Calculated properties

r²SCAN+rVV10 run on Ga2Mg2Te5 [No. 164] finished: Bader volume averaged over Mg sites = 6.5 Å3, Bader volume averaged over Ga sites = 18.5 Å3, Bader volume averaged over Te sites = 43.4 Å3
DFT-r2SCAN run on NH4GdP4O12 [No. 15] finished: shortest N–H distance = 1.03 Å, shortest P–O distance = 1.48 Å, shortest Gd–O distance = 2.36 Å
r²SCAN with HSE06 band edges run on tetragonal strontium tin oxide, point defect Sn_i (remark: further charges may be stable) finished: E_ZPL (hole capture, initial charge +2) = 1.80 eV, reorganisation energy λ for hole capture by a centre of charge +2 = 1.03 eV, mean energy of the phonons coupled to hole capture by a centre of charge +2 = 49 meV, lower bound on the Huang–Rhys factor S for hole capture in charge state +2 = 21.2, classical NMP hole-capture barrier (initial charge state +2) = 0.15 eV, vertical emission energy for radiative hole capture by the +2 state = 0.77 eV
r²SCAN+rVV10 run on OsAg2Br6 [No. 148] finished: energy above the hull (EAH) = 2 meV atom⁻¹, cohesive energy Ec = 2.96 eV atom⁻¹, mass density = 6.23 g/cm^3, energy of formation including the spin-orbit interaction = -0.318 eV atom⁻¹
DFT-r2SCAN run on IrInBiO6 [No. 163], at 300 K finished: median mean free path of heat-carrying phonons = 5.7 nm, v_median of heat-carrying phonons = 1.9 km/s, κ-weighted median phonon relaxation time = 4.0 ps
HISS run on AlFe3Mn2S8 [No. 166] (remark: doubtful) finished: calculated band gap Eg = 1.43 eV
r²SCAN with HSE06 band edges run on YSi3N5 [No. 19], point defect Va_Y finished: zero-phonon line for electron capture in charge state -2 = 3.09 eV, dFC (electron capture, initial charge state -2) = 0.78 eV, average phonon energy for electron capture in charge state -2 = 87 meV, lower bound on the HR factor for electron capture at charge -2 = 8.9, classical ΔEb for nonradiative electron capture at charge -2 = 1.73 eV, photoluminescence peak energy for radiative recombination of a conduction-band electron with the defect in charge state -2 = 2.32 eV
DFT-r2SCAN run on SrMnIrAs2 [I-4m2] finished: Mn 3d electron count per atom (filled states) = 5.6, Mn 3d-band center vs. EF (occupied states) = -3.08 eV, Ir 5d electron count per atom (filled states) = 8.1, Ir 5d-band center vs. EF (occupied states) = -3.22 eV, As 4s electron count per atom (filled states) = 1.7, As 4s-band center vs. EF (occupied states) = -11.78 eV
DFT-r2SCAN run on PtCu3O6 [No. 146], at 300 K finished: cubic anharmonic force as a percentage of the harmonic force at classical thermal displacements = 15, Γ_4ph as a percentage of Γ_total for heat-carrying phonons = 4, percentage contribution of tunneling to thermal conductivity = 3
DFT-r2SCAN run on SnIn2PtIr2Y3 [No. 38] finished: In 5s electron count per atom (filled states) = 1.1, In 5s-band center vs. EF (occupied states) = -6.08 eV, In 5p electron count per atom (filled states) = 2.2, In 5p-band center vs. EF (occupied states) = -2.85 eV, Sn 5s electron count per atom (filled states) = 1.3, Sn 5s-band center vs. EF (occupied states) = -8.06 eV
DFT-r2SCAN run on Pd4FeSc5 [No. 123] finished: heat of formation = -0.73 eV atom⁻¹
perturbation theory (r²SCAN) run on AlGa2Te3 [No. 12] finished: high-frequency dielectric constant used as input to AMSET = 8.0
r²SCAN+U run on VIrO3 [No. 4] finished: largest local moment = 0.94 μ_B, magnetization = 0.23 T, abs(P(EF)) = 6 %, E(lowest non-FM order) − E(FM) = 8 meV per magnetic atom
DFT-r2SCAN run on CuPd3Fe2 [No. 123] finished: magnetic moment per atom = 1.21 μ_B/atom
r²SCAN with HSE06 band edges run on digold trioxide (Au2O3) [No. 43], point defect Cu_i, in equilibrium with the phases into which the crystal would decompose finished: charge-state +1 formation energy (EF at the VB maximum) = 0.78 eV, charge-state 0 formation energy (EF at the VB maximum) = 3.05 eV
DFT-r2SCAN run on Cr3CN [Cmcm] finished: modulus of rigidity = 113 GPa, E = 280 GPa